formula	symmetry	theory	result
KCdSb	Pnma	HSE06+D3	cell volume V (Z = 4) 339.5 Å³; volume per atom 28.29 Å³
LaPtAl3	I4mm	r2SCAN	cell volume V 204.1 Å³; number of formula units Z 2; volume per atom 20.41 Å³
FeCr2O4	Fd-3m	B3LYP	cell volume V 600.9 Å³; number of formula units Z 8
Na5Cu5O6F2	P2_1/m	r2SCAN	cell volume V (Z = 2) 419.0 Å³; volume per atom 11.64 Å³